Calculated properties

Zr2S [Pnnm]
functional: DFT (r2SCAN)
single-axis rms displacement u_rms (Zr, 0 K): 0.035 Å
single-axis rms displacement u_rms (S, 0 K): 0.046 Å

amorphous O60Sc40, oxygen vacancy defect, site-to-site average
functional: DFT (r2SCAN)
remark: the same calculation in HSE06 failed its lab check; a learned potential made the glass
charge-state transition level (2+/+) referenced to the VBM: 3.41 eV
charge-state transition level (+/0) referenced to the VBM: 3.56 eV
charge-state transition level (0/-) referenced to the VBM: 4.14 eV
charge-state transition level (-/2-) referenced to the VBM: 4.25 eV
charge-state transition level (2+/0) referenced to the VBM: 3.49 eV
charge-state transition level (0/2-) referenced to the VBM: 4.19 eV

rhombohedral ScLaS2 [#160]
functional: DFT (r2SCAN)
plasma energy ħω_p: 2.42 eV
rms electron group velocity at E_F: 4.21 ×10⁵ m/s
ρ_0 × λ: 36.9 ×10⁻¹⁶ Ω m²
ω_p,min: 1.82 eV
highest plasma frequency ω_p in any direction: 2.67 eV
figure of merit ρλ along the optimal transport axis: 31.4 ×10⁻¹⁶ Ω m²

orthorhombic Ga3In2As2Sb3 [#44]
functional: DFT (r2SCAN)
formation energy per atom: -0.27 eV per atom

monoclinic YCeK2Te4 [#10]
functional: r2SCAN+rVV10
occupation n_3p per K atom: 6.0
occupied K 3p band center relative to the valence band maximum: -14.31 eV
occupation n_5d per Ce atom: 1.8
occupation n_4f per Ce atom: 1.2
occupied Ce 4f band center relative to the valence band maximum: -0.13 eV
occupation n_4d per Y atom: 1.8

monoclinic In8C [#14]
functional: DFT (r2SCAN)
ρ_calc: 6.92 g/cm^3
cohesive energy E_c: 2.96 eV per atom
Fermi-level density of states: 0.40 per eV per atom

tetragonal FeWNb6 [#139]
functional: DFT (r2SCAN)
plasma energy ħω_p: 5.28 eV
rms electron group velocity at E_F: 5.00 ×10⁵ m/s
ρ_0 × λ: 9.54 ×10⁻¹⁶ Ω m²
ω_p,min: 4.22 eV
highest plasma frequency ω_p in any direction: 5.73 eV
figure of merit ρλ along the optimal transport axis: 8.16 ×10⁻¹⁶ Ω m²

In3AlGa2P3Sb3 [P31m]
functional: DFT (r2SCAN)
CBM effective mass: 0.08 mₑ

NaLi3Mg4F12 [Im-3]
functional: DFT (r2SCAN)
magnesium electric field gradient (EFG) asymmetry parameter: 0.00
absolute value of the nuclear quadrupole coupling constant of magnesium: 0.400 MHz
highest Mg NQR frequency: 0.120 MHz
V_zz(F): 3.36 ×10²¹ V/m²
fluorine electric field gradient (EFG) asymmetry parameter: 0.61

rhombohedral InSe(0001)/cubic GeTe(100), lattice match 2
functional: r2SCAN+rVV10
ideal work of separation: 0.278 J/m^2
shortest nearest-neighbor distance across the interface: 3.51 Å
potential step due to the interface dipole: 0.0994 eV

monoclinic AuSb2S2 [#11], conduction electrons
functional: r2SCAN+SOC
remark: The undoped crystal's own electrons and holes change the coefficient by 10 μV/K or more up to 10²⁰ per cm³ at 300 K, up to 10²¹ at 600 K and up to 10²¹ at 900 K, and the second set's often at heavier doping and lower temperature too. Those values, of which some even have their sign reversed, hang on the overlap, and on giving electrons and holes the same relaxation time. r2SCAN can close a real gap. HSE06 gives these bands no gap
S at carrier concentration 1e+18 cm⁻³ and T = 600 K: 5 uV/K
S at carrier concentration 1e+19 cm⁻³ and T = 600 K: 5 uV/K
S at carrier concentration 1e+20 cm⁻³ and T = 600 K: 5 uV/K
S at carrier concentration 1e+21 cm⁻³ and T = 600 K: 1 uV/K

beta-AlNaO2
functional: DFT (r2SCAN)
constant-volume specific heat (Cv, 298 K): 0.873 J/(g K)